Calculated properties

[r²SCAN+rVV10] Mg1 Mn1 Se2 (P-4m2), (112) face, top layer Mg1 Mn1 Se2, then Mg1 Mn1 Se2, from the bulk band edges: surface electron affinity χ = 3.38 eV
[r²SCAN+rVV10] BiTe2Br4 (P-1), (-111) surface, ending in Br over Br and Br, from the bulk band edges: surface electron affinity χ = 5.65 eV
[r²SCAN] GaAlN2 (Cm), (010) surface, 4.7 Å film: surface electron affinity χ = 3.61 eV
[r²SCAN+rVV10] Ba1 Mg2 P2 (P-3m1), (10-10) face, top layer a half-occupied layer of Ba, then MgP, from the bulk band edges: surface electron affinity χ = 1.55 eV
[HSE06] Fe2 O5 Te1 (P21/c), (100) face, top layer O, then Te, from the bulk band edges: surface electron affinity χ = 3.45 eV
[r²SCAN] CdZnGe2O6 (C2/c), (001) surface, 10.6 Å film: surface electron affinity χ = 4.87 eV
[r²SCAN] Ag2 Ga2 S1 Se3 (C2), (20-1) face, top layer Ag, then S, from the bulk band edges: surface electron affinity χ = 4.53 eV
[r²SCAN] Sb2O5 (C2/c), (110) surface, ending in O over SbO, from the bulk band edges: surface electron affinity χ = 6.02 eV
[r²SCAN+U] orthorhombic perovskite CaCrO3, (010) face, top layer O, then Cr, from the bulk band edges: surface electron affinity χ = 5.28 eV
[r²SCAN+rVV10] cesium nonachlorodithallate(III) (R-3c), (11-20) face, top layer 2 Cl, then 2 Cs, from the bulk band edges: surface electron affinity χ = 4.14 eV
[HSE06] barium indate (Pmm2), (010) face, top layer a half-occupied layer of InO, then O, from the bulk band edges: surface electron affinity χ = 2.51 eV
[r²SCAN] thorium titanate (C2/c), (111) face, top layer O, then O and TiO2, from the bulk band edges: surface electron affinity χ = 3.59 eV
[HSE06] bismuth(III) selenide (P21/m), (101) face, top layer Bi2Se3, then Bi2Se3, from the bulk band edges: surface electron affinity χ = 4.27 eV
[HSE06] Bi13 O20 (I23), (100) face, top layer 2 O, then 4 Bi, from the bulk band edges: surface electron affinity χ = 3.85 eV
[GGA-PBEsol] As1 F1 La1 Rh1 (P4/nmm), (101) face, d_slab = 7.3 Å: surface electron affinity χ = 2.64 eV
[HSE06] weberite-type Y3TaO7 (C2221), (011) face, top layer 2 O, then O, from the bulk band edges: surface electron affinity χ = 2.08 eV